Calculated properties

When elpasolite cesium sodium indium chloride (with the lattice vectors of Cs₂AgInCl₆) is calculated with hybrid DFT (HSE06), the lowest Γ-point phonon frequency excluding acoustic modes (imaginary reported as negative) is 31.12 cm-1. When a (13-3)-oriented Zn₃SeS₂ surface (Cc) (top layer Zn₃SeS₂, then Zn₃SeS₂, from the bulk band edges) is calculated with hybrid DFT (HSE06), the conduction band minimum below the vacuum level is 3.58 eV. When Zn₅Y₆Ge (Cmmm) is calculated with DFT (r2SCAN), the reflectivity (450 nm) is 53 %, the reflectivity (550 nm) is 53 %, the reflectivity (633 nm) is 54 % and the reflectivity (650 nm) is 54 %. When In₃BiS₆ (P2₁/m) is calculated with r2SCAN+rVV10, the elastic stiffness C44 is 14.9 GPa, the elastic stiffness C55 is 23.0 GPa, the elastic stiffness C66 is 23.7 GPa, the elastic stiffness C15 is -17.7 GPa, the elastic stiffness C25 is -7.6 GPa and the elastic stiffness C35 is -15.5 GPa. We ran DFT (r2SCAN) on LaCoHf2N4 (Cmcm) and found that its ρλ figure of merit along the worst transport axis is 44.7 ×10⁻¹⁶ Ω m² and its spin polarisation of the current is -92 %. When BiGeF₇ (P2₁) is calculated with r2SCAN+SOC, the spin-orbit-induced spin splitting in the valence band is 0.00 meV, the linear-in-k valence-band spin-splitting parameter is 0.07 eV Å and the CB spin splitting is 320 meV. When a-Zr₀.₆₅Ta₀.₂₉Hf₀.₀₆O₂.₁₄₅ is calculated with r2SCAN+rVV10 (remark: a learned potential made the glass), the mass density is 6.556 g/cm³, the E-modulus is 125.377 GPa, the average cation coordination number is 6.479, the mean bond distance is 2.094 Å and the ΔE_form is -3.467 eV per atom. We ran r2SCAN+U on MnMgTeO₆ (P-31c) (600 K) and found that its upper cut-off frequency enclosing 50% of the integrated spectral thermal conductivity κ(ω) for 100 nm grains is 113 cm-1 and its upper cut-off frequency enclosing 90% of the integrated spectral thermal conductivity κ(ω) for 100 nm grains is 276 cm-1. When n-type conduction in RhNbSi (Pnma) is calculated with HSE06+SOC, the absolute Seebeck coefficient S(T = 600 K) at doping level N = 1e+18 cm⁻³ is 9 μV K⁻¹, the absolute Seebeck coefficient S(T = 600 K) at doping level N = 1e+19 cm⁻³ is 9 μV K⁻¹, the absolute Seebeck coefficient S(T = 600 K) at doping level N = 1e+20 cm⁻³ is 8 μV K⁻¹ and the absolute Seebeck coefficient S(T = 600 K) at doping level N = 1e+21 cm⁻³ is -10 μV K⁻¹. When MgPd(110)/IrO₂(100) is calculated with r2SCAN+rVV10, the ideal work of separation is 3.39 J/m^2, the minimum interfacial distance is 2.07 Å and the CPD is -1.93 eV. When IrTaLa (P4/nmm) is calculated with DFT (r2SCAN), the Drude plasma energy ħΩ_p is 4.17 eV, the rms band velocity at the Fermi level is 4.68 ×10⁵ m/s, the bulk resistivity × electron mean free path is 13.9 ×10⁻¹⁶ Ω m², the minimum plasma frequency is 3.85 eV, the largest principal value of ωp is 4.32 eV and the ρλ along the most favorable axis is 13.2 ×10⁻¹⁶ Ω m². We ran HISS on InAuTi₆ (Pm-3) (under an applied pressure of 1.5 GPa) and found that its DOS near EF (about ±0.2 eV) is 0.258 states/eV per atom.